DFT results

K2BeF4 [Pnma] by DFT (r2SCAN) -> magnetic moment per formula unit 0.00 μB
Ho4RhGa12 [Im-3m] by DFT (r2SCAN) (remark: 4f moments left out) -> M_tot per f.u. 0.00 Bohr magnetons
Sn4Pt3Se4 [P1, no. 1] by DFT (r2SCAN) -> net moment per formula unit 0.00 μB
CoIrPt14 [Amm2] by DFT (r2SCAN) -> magnetic moment 6.87 μB per formula unit
Y5Si3H [P63/mcm, no. 193] by DFT (r2SCAN) -> magnetic moment 0.00 μB per formula unit
NdNaS2 [R-3m, no. 166] by revPBE (remark: other calculations of this phase find no net moment) -> net magnetic moment 3.0 μB/formula unit
MnPd5Si [P4/mmm] by r²SCAN+rVV10 (remark: the magnetic order is undecided) -> net moment per formula unit 0.00 μB
TiGeO4 [P2/c] by DFT (r2SCAN) -> magnetic moment per formula unit 0.00 μB
Mn2Mg5LiSe8 [I-4m2, no. 119] by DFT (r2SCAN) -> magnetic moment per formula unit 9.00 μB
VTaO4 [P-4m2] by AM05 (remark: another spin order may be lower) -> total spin moment 1.99 μB per formula unit
RhHo [Pm-3m, no. 221] by revTPSS (remark: 4f moments left out) -> total magnetic moment 0.00 μB/formula unit
Ni2UGe2 [I4/mmm, no. 139] by DFT (r2SCAN) -> net moment per formula unit 0.32 μB
NdAsSe [Imm2, no. 44] by r²SCAN+rVV10 (remark: 4f moments left out) -> magnetic moment per formula unit 0.00 μB
MnPtPdNi [Pmmm] by TPSS -> magnetic moment 4.80 μB per formula unit
NiCo3V2 [C2, no. 5] by DFT (r2SCAN) (remark: doubtful; another spin order may be lower) -> magnetic moment per formula unit 3.12 μB
Fe3Rh [Fm-3m] by hybrid DFT (HSE06) -> net magnetic moment 9.77 μB per formula unit
Sn3TiCa4Si4O20 [P-1, no. 2] by PBE0 -> magnetic moment 0.00 μB per formula unit
AlLa2 [I4/mcm, no. 140] by DFT-PBE -> total spin moment per formula unit 0.00 μB
AuTiB [P-3m1, no. 164] by DFT-PBE -> magnetic moment per formula unit 0.00 μB
BaSr2Mg6N6 [P-31m] by r²SCAN+rVV10 -> magnetic moment 0.00 μB/formula unit
Ti2MoGe2 [P4/mbm] by DFT-PBEsol -> magnetic moment 0.00 μB/formula unit
ThAl2CaO6 [Pmn21, no. 31] by PBE0 -> net magnetic moment 0.00 μB per formula unit
AlAsO4 [I-4, no. 82] by r²SCAN0 -> net magnetic moment 0.00 μB/formula unit
CuNiCo2 [R3m, no. 160] by DFT-PBEsol (remark: other calculations of this phase find no net moment) -> magnetic moment per formula unit 3.66 μB